HSE run on wolframite InTaO4 (space group P2/c) finished: total magnetic moment = 0.00 μB/formula unit
GGA-PBE run on K4As2O7 (space group Cm) finished: total magnetic moment = 0.00 μB per formula unit
GGA-PBEsol run on BaSnTe2 (space group R-3m) finished: total spin moment per formula unit = 0.00 μB
r2SCAN+rVV10 run on Rb4Hf2(O2)F10 (space group Immm) finished: total magnetic moment = 0.00 μB per formula unit
HSE run on pyrite-type SnO2 (space group Pa-3) finished: magnetic moment = 0.00 μB/formula unit
mTASK run on CrHgTe4 (space group P2/m) finished: net moment per formula unit = 0.00 μB
r²SCAN run on Cu2Te3 (space group Immm) finished: magnetic moment = 0.00 μB per formula unit
r²SCAN run on Au2AgGa (space group P-4m2) finished: total magnetic moment = 0.00 μB/formula unit
r²SCAN run on NaYTl2 (space group P4/mmm) finished: magnetic moment = 0.00 μB per formula unit
GGA-PBE run on Y3Ti2AlO9 (space group P-3m1) (remark: another spin order may be lower) finished: total spin moment per formula unit = 0.84 μB
optB88-vdW run on Magnéli phase tetravanadium heptoxide finished: magnetic moment = 6.00 μB per formula unit
r2SCAN+U run on NiSc3O6 (space group Pa-3) finished: total magnetic moment = 0.00 μB/formula unit
GGA-PBE run on Nowotny chimney-ladder Mn15Si26 finished: net magnetic moment per f.u. = 0.53 μB
r²SCAN run on Fe4PdPt3 (space group C222) (remark: another spin order may be lower) finished: magnetic moment = 14.26 μB/formula unit
r²SCAN run on Hg3AlF6 (space group R-3m) finished: magnetic moment per formula unit = 0.00 μB
r²SCAN run on V6Fe12Ga5Ge (space group Pmmm) finished: total magnetic moment = 0.00 μB per formula unit
r²SCAN run on MnRuAl (space group Cmmm) finished: magnetic moment per formula unit = 0.08 μB
GGA-PBE run on LiErPtSn (space group P63mc) (remark: 4f moments left out) finished: net moment per formula unit = 0.00 μB
r²SCAN run on Ti9O2N4 (space group P-3c1) finished: magnetic moment = 0.00 μB/formula unit
r²SCAN run on NaVO3 (space group P21/m) finished: net magnetic moment per f.u. = 0.00 μB
GGA-PBE run on CaMn2Ge2 (space group I4/mmm) (remark: other calculations of this phase find no net moment) finished: total magnetic moment per formula unit = 4.43 μB
r²SCAN run on FeSc2O4(OH) (space group P3m1) finished: total magnetic moment = 0.00 μB per formula unit
r²SCAN run on NbVO5 (space group Pnma) finished: net magnetic moment per f.u. = 0.00 μB
GGA-PBE run on Y2MgCo (space group Pmn21) finished: total magnetic moment = 0.00 μB per formula unit
GGA-PBEsol run on CoNi2Ga (space group P4/mmm) finished: magnetic moment = 1.87 μB per formula unit
r²SCAN run on Ca3MgS4 (space group R-3m) finished: magnetic moment = 0.00 μB per formula unit
GGA-PBEsol run on MnGe4Te5 (space group I4) (remark: not the ground state) finished: net moment = 5.0 μB/formula unit
HSEsol run on KAlTe2 (space group P212121) finished: magnetic moment = 0.00 μB/formula unit
r²SCAN run on lithium telluride (space group Pnma) finished: net magnetic moment = 0.00 μB/formula unit
r²SCAN run on Co2Ni4B3 (space group I4/mcm) finished: total spin moment = 0.00 μB per formula unit
r²SCAN run on Li2MgGeTe4 (space group I-4) finished: net moment = 0.00 μB/formula unit
r²SCAN run on Nb3VO8 (space group Cmmm) (remark: other calculations of this phase find no net moment) finished: magnetic moment per formula unit = 3.99 μB